{"compound": "Ni8N", "space_group": "Fm-3m", "method": "DFT-HSE06", "net magnetic moment [μB per formula unit]": 5.42}